tetragonal BaNaTeF [P4/nmm, no. 129] / DFT-r2SCAN / magnetic moment: 0.00 μB/formula unit
rhombohedral ZnRa2TeO6 [R-3m, no. 166] / DFT-r2SCAN / magnetic moment per formula unit: 0.00 μB